Y2CBrCl (space group Cm), R3m configuration by rev-vdW-DF2 → energy relative to the P1 order 0.925 meV/atom